Ba4AsBr5 (space group No. 71) was studied in AM05, where its unit cell volume equals 801.3 Å³ and its number of atoms in the cell equals 20.

Within HSE06, PtCo2Hf2 (space group No. 127) is found to have a unit cell volume (10 atoms) of 158.3 Å³.

C15 Pt2Ca was studied in r²SCAN, where its unit cell volume equals 449.5 Å³ and its number of atoms in the cell equals 24.

RuV2 (space group No. 139) was studied in LDA, where its unit cell volume (6 atoms) equals 76.02 Å³.

SnCa6O8 (space group No. 225) was studied in rigid-ion Morse (force field), where its unit cell volume equals 863.3 Å³ and its number of formula units Z equals 4.

Within r²SCAN, MoZrN2 (space group No. 123) is found to have a unit cell volume (Z = 1) of 44.38 Å³.

Within r²SCAN, AuAg4 (space group R-3m) is found to have a unit cell volume (hexagonal axes, Z = 3) of 259.5 Å³.

CuV (space group No. 123) was studied in HSE06, where its unit cell volume (Z = 1) equals 24.66 Å³ and its volume per atom equals 12.33 Å³.

Within TM, ZnMgTe2 (space group No. 115) is found to have a unit cell volume of 121.6 Å³ and a number of formula units Z of 1.

MgFr2Se2 (space group No. 72) was studied in PBEsol, where its unit cell volume equals 751.2 Å³ and its number of atoms in the cell equals 20.

Cd2Zn2Hg2S5Te (space group P1) was studied in PBEsol, where its unit cell volume (12 atoms) equals 292.2 Å³.

Within r²SCAN, MoTa5N6 (space group No. 189) is found to have a unit cell volume of 127.8 Å³ and a number of formula units Z of 1.

Zn7Al22O40 (space group P1) was studied in r²SCAN, where its unit cell volume (Z = 1) equals 648.6 Å³.

HoBi2O4I (space group P4/mmm) was studied in PBE, where its unit cell volume (Z = 1) equals 150.9 Å³.

Within PBEsol, MgZnO2 (space group P-4m2) is found to have a unit cell volume of 47.28 Å³ and a number of formula units Z of 1.

Within HSEsol, In2Mg3AgLa (space group No. 115) is found to have a unit cell volume (7 atoms) of 171.2 Å³.

Lu2NBi (space group P4/nmm) was studied in MACE-MPA-0 (machine-learned potential), where its unit cell volume (Z = 2) equals 176.6 Å³.

Within PET-OMAD-S (machine-learned potential), Zn4Cd2S5Te (space group No. 143) is found to have a unit cell volume (12 atoms) of 266.8 Å³ and a volume per atom of 22.24 Å³.

Within PBEsol, SnCoPd2 (space group No. 216) is found to have a unit cell volume (Z = 4) of 237.4 Å³.

Ni2PbCl6 (space group No. 162) was studied in r²SCAN, where its unit cell volume equals 210.6 Å³ and its number of formula units Z equals 1.

Within PBEsol, AlGa2Pd2 (space group No. 164) is found to have a unit cell volume of 79.37 Å³, a number of formula units Z of 1 and a volume per atom of 15.87 Å³.

Within r²SCAN, Hf4C3Si (space group No. 194) is found to have a unit cell volume of 224.2 Å³ and a number of atoms in the cell of 16.

HgPt5P (space group No. 123) was studied in PBEsol, where its unit cell volume equals 109.4 Å³, its number of formula units Z equals 1 and its volume per atom equals 15.63 Å³.

Within r²SCAN, strontium disilicide (space group No. 70) is found to have a unit cell volume (Z = 8) of 547.9 Å³.